According to DFT (r2SCAN), ScCoGe in Pnma has a cell volume of 184.8 Å³ and a number of formula units Z of 4.
At the DFT (r2SCAN) level, monoclinic CsAg2F5 in C2/c shows a cell volume of 592.6 Å³ and a number of atoms in the cell of 32.
According to hybrid DFT (HSE06), tetragonal In2AsBi in I-42d has a cell volume (Z = 4) of 528.8 Å³.
According to DFT (PBEsol), hexagonal MgTi in P-6m2 has a cell volume (6 atoms) of 114.3 Å³ and a volume per atom of 19.05 Å³.
At the DFT (PBEsol) level, tetragonal CdSe in P4_2/mnm shows a cell volume (Z = 4) of 238.0 Å³.
According to HSEsol, chalcopyrite CuAlS2 has a cell volume (16 atoms) of 290.4 Å³.
According to r2SCAN+SOC, A15 Nb3Ge has a cell volume (8 atoms) of 136.4 Å³.
According to PET-MAD-S 1.6 (machine-learned potential), trigonal Pb3C2Ge in P3m1 has a cell volume of 137.8 Å³ and a number of atoms in the cell of 6.
At the DFT (PBEsol) level, rhombohedral Hg4SSe2Te in R3m shows a cell volume (hexagonal axes) of 702.8 Å³ and a number of formula units Z of 3.
According to MACE-MPA-0 (machine-learned potential), cubic MnZn3Se4 in P-43m has a cell volume (8 atoms) of 201.6 Å³.
At the DFT (r2SCAN) level, Y2AlSnC in P4/mmm shows a cell volume (Z = 1) of 101.5 Å³.
According to r2SCAN+rVV10, orthorhombic AgCd2InS4 in Pmn2_1 has a cell volume (Z = 2) of 394.7 Å³.